DFT results

With HSE06, we obtain for AgBS₂ [I4̄2d, no. 122] a volume of the conventional unit cell of 257.1 Å³ and a number of formula units Z of 4.
Calculations on platinum diselenide (PtSe₂) [P3̄m1, no. 164] with HSE06+D3 yield a volume of the conventional unit cell (3 atoms) of 57.21 Å³ and a volume per atom of 19.07 Å³.
With PET-OMat-S (machine-learned potential), we obtain for CNSi₂Ti₄ [P3̄m1, no. 164] a volume of the conventional unit cell of 101.5 Å³, a number of atoms in the cell of 8 and a volume per atom of 12.69 Å³.
Calculations on GeSi₅ [P3m1, no. 156] with PET-OMAD-S (machine-learned potential) yield a volume of the conventional unit cell of 244.9 Å³ and a number of atoms in the cell of 12.
With MACE-MPA-0 (machine-learned potential), we obtain for Ti4AuAg [P4/mmm] a volume of the conventional unit cell of 103.0 Å³, a number of formula units Z of 1 and a volume per atom of 17.17 Å³.
Calculations on TiMoAl4 [F222] with PET-OMat-S (machine-learned potential) yield a volume of the conventional unit cell (24 atoms) of 382.5 Å³.
Calculations on PbPtTi [F4̄3m, no. 216] with PET-OMat-S+D3(BJ) (machine-learned potential) yield a volume of the conventional unit cell of 245.7 Å³ and a number of atoms in the cell of 12.
With LDA, we obtain for tetragonal germanium phosphide [I4mm, no. 107] a volume of the conventional unit cell (Z = 2) of 69.85 Å³.
With BEEF-vdW, we obtain for calcium carbonate (CaCO₃) [Imm2, no. 44] a volume of the conventional unit cell of 125.6 Å³, a number of formula units Z of 2 and a volume per atom of 12.56 Å³.
With PET-OMat-S (machine-learned potential), we obtain for Ga₂MoSc [Pmm2, no. 25] a volume of the conventional unit cell of 69.62 Å³, a number of atoms in the cell of 4 and a volume per atom of 17.41 Å³.
With PBEsol, we obtain for FeNiTlTeS [C2221] (remark: not the ground state) a volume of the conventional unit cell of 405.6 Å³ and a number of formula units Z of 4.
With PBEsol, we obtain for NiRbSe₂ [I4̄m2, no. 119] a volume of the conventional unit cell (Z = 2) of 196.2 Å³.
Calculations on Cu₃Sc₃Se₈Si [P4̄, no. 81] with PET-MAD-S 1.6 (machine-learned potential) yield a volume of the conventional unit cell of 369.7 Å³, a number of atoms in the cell of 15 and a volume per atom of 24.65 Å³.
Calculations on B20 FeGe [P213] with AM05 yield a volume of the conventional unit cell of 96.56 Å³ and a number of formula units Z of 4.
With PBEsol, we obtain for MoNV₂ [P4/nmm, no. 129] a volume of the conventional unit cell of 91.04 Å³ and a number of formula units Z of 2.
With PBEsol+D3(BJ), we obtain for wurtzite boron phosphide [P6₃mc, no. 186] a volume of the conventional unit cell (Z = 2) of 45.34 Å³.
Calculations on O₂₄PdTi₁₁ [C222, no. 21] with r²SCAN+U yield a volume of the conventional unit cell (72 atoms) of 828.7 Å³ and a volume per atom of 11.51 Å³.
Calculations on AlCu₆Sn [P6̄m2, no. 187] with r²SCAN yield a volume of the conventional unit cell (8 atoms) of 104.5 Å³.
With r²SCAN+D3(BJ), we obtain for CdHgMgTe₄Zn [Pm, no. 6] a volume of the conventional unit cell of 260.5 Å³ and a number of atoms in the cell of 8.
With r²SCAN+rVV10, we obtain for Sr3Y3ScSe8 [R-3m] a volume of the conventional unit cell (hexagonal axes, Z = 3) of 1238 Å³.
With HSE06, we obtain for CaF₆MnZn [P312, no. 149] a volume of the conventional unit cell (Z = 1) of 123.6 Å³ and a volume per atom of 13.73 Å³.
With PBEsol, we obtain for Ga₃InN₄ [P4̄m2, no. 115] a volume of the conventional unit cell (8 atoms) of 98.43 Å³.
With r²SCAN+rVV10, we obtain for silicon carbide (SiC) [P6̄m2, no. 187] a volume of the conventional unit cell (Z = 2) of 56.04 Å³.
Calculations on TbInSb2 [P3m1] with r²SCAN+rVV10 yield a volume of the conventional unit cell of 131.4 Å³ and a number of formula units Z of 1.
With r²SCAN, we obtain for Be₃Se₄Zn [R3m, no. 160] a volume of the conventional unit cell (hexagonal axes, Z = 3) of 445.4 Å³.
Calculations on Li₂PbSe₄Th [P2/m, no. 10] with r²SCAN+rVV10 yield a volume of the conventional unit cell of 200.5 Å³, a number of atoms in the cell of 8 and a volume per atom of 25.06 Å³.
Calculations on NiTa₃ [Pm3̄n, no. 223] with PBEsol yield a volume of the conventional unit cell of 127.8 Å³ and a number of formula units Z of 2.
With r²SCAN, we obtain for IrScTe₆ [R3̄, no. 148] a volume of the conventional unit cell (hexagonal axes) of 746.9 Å³ and a number of formula units Z of 3.
With PBEsol, we obtain for zinc-blende indium nitride a volume of the conventional unit cell (Z = 4) of 124.0 Å³.
With r²SCAN, we obtain for Nd₇O₄Se₈V [Pbam, no. 55] a volume of the conventional unit cell (Z = 2) of 916.8 Å³.
With r²SCAN+rVV10, we obtain for BrCl₂I₃Rb₆ [C2/m, no. 12] a volume of the conventional unit cell (24 atoms) of 1015 Å³.
Calculations on CrHf₂Zn [P4/mmm, no. 123] with HSE06 yield a volume of the conventional unit cell (4 atoms) of 70.34 Å³ and a volume per atom of 17.59 Å³.